With r²SCAN+U, we obtain for NaMnFeO4 [P-1, triclinic] (remark: the magnetic order is undecided) a maximum on-site magnetic moment of 3.93 Bohr magnetons, a magnetization of 0.28 T and an energy by which FM order is favored over the best competing order of -28 meV per magnetic atom.